HfCoAl3 intermetallic in Pnma was studied in r²SCAN, where its resistivity–mean free path product along the worst axis equals 33.0 ×10⁻¹⁶ Ω m².

Within r²SCAN+rVV10, C7H5ClN2O in P21/c is found to have a modulus of the chlorine nuclear quadrupole coupling e²Qq/h of 67.8 MHz and a frequency of the uppermost Cl NQR line of 33.9 MHz.

SrHfSb2 in R-3m was studied in HSE06, where its theoretical band gap in the presence of spin-orbit coupling equals 0.00 eV.

Paired As-on-Si and Si-on-As antisites in Ge11Si18As3 in P1 (charge: 0) was studied in r²SCAN, where its antisite pair formation energy (nearby sites) equals -0.17 eV.